Computed values

When InCuSe in R-3m, no. 166 is calculated with PBEsol, the unit cell volume (hexagonal axes, Z = 12) is 844.8 Å³ and the volume per atom is 23.47 Å³.
We ran PBEsol on Ba2HgCoO4 in P4/mmm and found that its unit cell volume is 139.7 Å³ and its number of formula units Z is 1.
When CsSiHSe in P2<sub>1</sub>/m, no. 11 is calculated with r²SCAN+rVV10, the unit cell volume (8 atoms) is 217.9 Å³.
When NbWCu2Rh2 in #44 is calculated with r²SCAN+SOC, the unit cell volume is 168.8 Å³ and the number of formula units Z is 2.
We ran r²SCAN on Hf<sub>2</sub>Rh<sub>5</sub>Ge in Pbam, no. 55 and found that its unit cell volume is 241.3 Å³ and its number of formula units Z is 2.
When Al<sub>6</sub>N<sub>5</sub>As in P31m, no. 157 is calculated with PBEsol, the unit cell volume is 143.2 Å³ and the number of formula units Z is 1.
We ran HSE06 on CsClF<sub>6</sub> in R-3, no. 148 and found that its unit cell volume (hexagonal axes, Z = 3) is 438.4 Å³ and its volume per atom is 18.27 Å³.
When LiNaAl<sub>2</sub>Se<sub>4</sub> in I-42m, no. 121 is calculated with HSE06, the unit cell volume is 396.7 Å³ and the number of atoms in the cell is 16.
When ZrAgCuSn in F-43m, no. 216 is calculated with r²SCAN, the unit cell volume (16 atoms) is 290.6 Å³.
When Hf<sub>9</sub>Mo<sub>4</sub>B in P6<sub>3</sub>/mmc, no. 194 is calculated with r²SCAN, the unit cell volume is 535.4 Å³ and the number of formula units Z is 2.
When Ca<sub>3</sub>SnSe<sub>2</sub>S<sub>2</sub> in P4/mmm, no. 123 is calculated with r²SCAN+rVV10, the unit cell volume is 197.4 Å³ and the number of atoms in the cell is 8.
We ran r²SCAN on Co2NiIrAl4 in Pmm2 (remark: doubtful) and found that its unit cell volume (8 atoms) is 97.10 Å³.